Task: estimate the rev-vdW-DF2 result for rock-salt YAs [Fm-3m].
Answer: unit cell volume 196.4 Å³ and number of formula units Z 4

Task: estimate the GAM result for Al2As3GaIn3Sb3 [P31m].
Answer: cell volume (Z = 1) 372.4 Å³

Q: What does HSE12 give for CaGa2Zn2 [Fmmm]?
A: The conventional cell volume is 385.9 Å³ and the number of atoms in the cell is 20.

Task: estimate the EAM (force field) result for bcc platinum.
Answer: unit cell volume 31.45 Å³ and number of atoms in the cell 2

Task: estimate the r2SCAN result for CuP2Si [I-42d].
Answer: volume of the conventional unit cell 283.0 Å³ and number of atoms in the cell 16

Task: estimate the r2SCAN result for Cu4K2Se9Y4 [C2/m].
Answer: unit cell volume 908.6 Å³ and number of formula units Z 2

Q: What does MACE-MPA-0 (machine-learned potential) give for PdO2 [Fm-3m]?
A: The unit cell volume is 126.4 Å³ and the number of atoms in the cell is 12.

Task: estimate the r²SCAN+U result for Ca3Mo2O7 [Cc].
Answer: unit-cell volume 610.1 Å³, number of formula units Z 4 and volume per atom 12.71 Å³

Q: What does r2SCAN give for CFe3Mg [Pm-3m] (remark: doubtful)?
A: The unit cell volume is 59.02 Å³, the number of atoms in the cell is 5 and the volume per atom is 11.80 Å³.

Task: estimate the rev-vdW-DF2 result for BiSc5Se6Te3 [P3m1].
Answer: unit cell volume (15 atoms) 405.0 Å³

Q: What does r2SCAN give for Pd3TiZn2 [P2/m]?
A: The conventional cell volume (Z = 1) is 86.82 Å³.

Q: What does PBEsol give for Ca2Mg4TeS5 [C2/m]?
A: The volume of the conventional unit cell is 489.1 Å³, the number of formula units Z is 2 and the volume per atom is 20.38 Å³.

Q: What does SevenNet-0 (machine-learned potential) give for GaInNSb [Pmn2_1]?
A: The volume of the unit cell is 165.3 Å³ and the number of formula units Z is 2.

Task: estimate the PBEsol result for chalcopyrite copper gallium telluride [I-42d].
Answer: conventional cell volume 429.0 Å³, number of atoms in the cell 16 and volume per atom 26.81 Å³

Q: What does PET-MAD-S 1.6 (machine-learned potential) give for AlGa3NbZr [R3m]?
A: The unit cell volume (hexagonal axes, Z = 3) is 289.4 Å³.

Q: What does r2SCAN give for natisite-type lithium vanadyl silicate?
A: The cell volume V (18 atoms) is 178.9 Å³ and the volume per atom is 9.940 Å³.

Task: estimate the r2SCAN result for TiW [Fd-3m].
Answer: unit cell volume 257.8 Å³ and number of atoms in the cell 16

Task: estimate the r²SCAN+rVV10 result for Sb2S3 [R-3m].
Answer: unit-cell volume (hexagonal axes, 15 atoms) 365.4 Å³

Task: estimate the MACE-MPA-0+D3(BJ) (machine-learned potential) result for melilite-type La2N4O3Si3.
Answer: cell volume 307.7 Å³ and number of atoms in the cell 24

Task: estimate the r2SCAN result for PdPt9 [P4/m].
Answer: unit cell volume 152.5 Å³, number of formula units Z 1 and volume per atom 15.25 Å³

Q: What does r2SCAN give for BaCo2LaO6 [P4/nmm]?
A: The cell volume V (Z = 2) is 233.2 Å³.

Task: estimate the r²SCAN+SOC result for ScPt2Zn [I4/mmm].
Answer: unit cell volume (Z = 2) 124.7 Å³

Task: estimate the PBEsol result for Mg6P3BrCl2 [R32].
Answer: unit cell volume (hexagonal axes, 36 atoms) 828.5 Å³

Q: What does PBE give for barium titanium sulfide [Cmc2_1]?
A: The volume of the conventional unit cell (Z = 4) is 468.6 Å³.